| compound | space group | method | volume of the conventional unit cell [Å³] | number of formula units Z |
|---|---|---|---|---|
| Fe2P2O7 | C2/m | DFT (r2SCAN) | 240.4 | 2 |